Calculated properties

According to DFT (r2SCAN), LaBi2O6 [P-31m] has a shear modulus μ of 42.2 GPa, an elastic modulus (E) of 112 GPa, a transverse contraction ratio of 0.33, a crystallographic density Dx of 7.51 g/cm^3, a B of 102 GPa and a universal anisotropy factor AU of 0.77.
According to DFT (r2SCAN), Fe4Ir2AlSi [P-4m2] has a shear modulus μ of 66.5 GPa, an elastic modulus (E) of 180 GPa, a transverse contraction ratio of 0.35, a crystallographic density Dx of 11 g/cm^3, a B of 207 GPa and a universal anisotropy factor AU of 4.6.